{"compound": "Sr3MgN", "space_group": "Pm-3m", "method": "SOGGA", "polarization-averaged intraband plasma energy [eV]": 3.027, "direction-averaged ρλ [10⁻¹⁶ Ω m²]": 21.09, "Poisson's ratio (Voigt–Reuss–Hill average)": 0.229, "polycrystalline P-wave velocity [km/s]": 4.465, "transverse wave speed cT in a polycrystalline solid [km/s]": 2.648, "Debye temperature (elastic) [K]": 281.9}